First-principles data

According to HSE12s, CoCu8 [I4/mmm] has a net spin moment of 0.22 μB per atom.

At the r2SCAN level, Ga in dilute solid solution in Zn6La2Ge3 [P-62m, No. 189] (remark: it replaces Ge; with a chemical potential of -0.32 eV for the replaced atom) shows an impurity solution energy relative to its pure element of -0.27 eV.

According to RPA+ on HSE06's orbitals, Fe migration by the interstitial mechanism in In2O3 (bixbyite, charge +2, unpaired electrons: 4) (remark: this method missed its lab check) has a migration barrier in all three dimensions of 0.62 eV.

At the HSE06 level, F on O's site next to N on O's site in rutile SnO2 [P42/mnm] shows a (+1/0) thermodynamic transition level above the valence band edge of 1.89 eV and a donor ionization energy (+1/0) of 0.95 eV.

According to r2SCAN, Hf2Ag2O5 [P-1, No. 2] (spin-restricted) has an E_form of -2.47 eV/atom.

At the r2SCAN level, In2Ba3O6 [I4/mmm, No. 139] shows a percent change in lattice parameter a per 1% change in volume of 0.30 and a Δc/c (%) per 1% ΔV/V of 0.41.

According to optB88-vdW, PtNbS2Se2 [P-3m1, No. 164] has an E_form of -0.75 eV/atom.

According to r2SCAN, AlFe14Mo [Cmmm, No. 65] has a Mo local moment of -0.64 μB and an Al local moment of -0.12 μB.

At the SG4 level, Ni2Rh3Hf3B [P-62m, No. 189] shows an electronic density of states near the Fermi level (within about 0.4 eV) of 0.449 states/eV per atom.

According to r²SCAN+rVV10, BaSnTe2 [P4/mmm] has a closest Ba–Te contact distance of 3.36 Å and a closest Sn–Te contact distance of 3.36 Å.

According to r²SCAN+U+rVV10 shifted to the HSE06 gap, SnTiCsCl6 [C2, No. 5] has a refractive index at 589 nm approximately along c* of 1.82, a refractive index n_b at 589 nm of 1.84 and an index of refraction at 9° to the a-axis for a wavelength of 589 nm of 1.99.

At the HSE06 level, ZnMo2O4 [P1] shows a max. abs. magnetic moment per Mo atom (within atomic spheres) of 1.67 μB.